First-principles data

DFT-r2SCAN gives Sc₅Ga₃ (P6₃/mcm, hexagonal) a magnetic moment of 0.00 μB/formula unit.
DFT-r2SCAN gives Cr₂Mn₃Ga (P4/mmm, tetragonal) a magnetic moment of 4.90 μB/formula unit.
DFT-PBE gives cubic perovskite cesium cadmium trichloride a magnetic moment of 0.00 μB/formula unit.
r2SCAN+rVV10 gives KS9 (P21) a magnetic moment of 0.00 μB/formula unit.
DFT-r2SCAN predicts that YAg8 (I4/mmm) has a magnetic moment of 0.00 μB/formula unit.
r2SCAN+rVV10 gives Ca₂YW₂O₈(AsO₄) (I4₁/a, tetragonal) a magnetic moment of 0.00 μB/formula unit.
DFT-r2SCAN predicts that Hf8N (P2/m) has a magnetic moment of 0.00 μB/formula unit.
DFT-r2SCAN gives KTiS₂ (P6₃/mmc, hexagonal) (remark: the magnetic order is undecided) a magnetic moment of 0.00 μB/formula unit.